tetragonal Co<sub>4</sub>Mn<sub>4</sub>Al<sub>3</sub>SiP<sub>4</sub>N<sub>16</sub> (P-4) | r2SCAN | unit cell volume (32 atoms) 331.2 Å³
monoclinic Ti<sub>5</sub>S<sub>8</sub> (Cm) | r2SCAN+rVV10 | conventional cell volume 470.1 Å³ | number of formula units Z 2
tetragonal Fe<sub>5</sub>PtNi<sub>2</sub> (I4/mmm) | HSE06 | volume of the unit cell (16 atoms) 201.5 Å³
RaSnO3 (Pm-3m) | PET-MAD-S 1.6 (machine-learned potential) | unit cell volume (5 atoms) 74.76 Å³
MgTiAl2 (P4/mmm) | PBEsol | unit cell volume (4 atoms) 66.28 Å³
WSSe (P3m1) | GFN1-xTB (tight binding) | cell volume (12 atoms) 214.3 Å³ | volume per atom 17.86 Å³
tetragonal Ni<sub>2</sub>MnGa (I4/mmm) | r2SCAN | volume of the unit cell 95.92 Å³ | number of atoms in the cell 8
Cu6ZnO8 (Fm-3m) | r2SCAN | volume of the unit cell 732.0 Å³ | number of formula units Z 4 | volume per atom 12.20 Å³